DFT results

orthoferrite TbFeO3, at a temperature of 600 K | r²SCAN+U | κL ∥ a (within one 100 nm grain) 2.4 W/(m·K) | grain-interior phonon thermal conductivity parallel to b at 100 nm grain size 2.5 W/(m·K) | intragrain lattice thermal conductivity along c for a grain size of 100 nm 2.4 W/(m·K)
Al1 P1 (P4_2/mnm, No. 136), at a temperature of 300 K | DFT (r2SCAN) | κL ∥ a (within one 100 nm grain) 19 W/(m·K) | grain-interior phonon thermal conductivity parallel to b at 100 nm grain size 19 W/(m·K) | intragrain lattice thermal conductivity along c for a grain size of 100 nm 28 W/(m·K)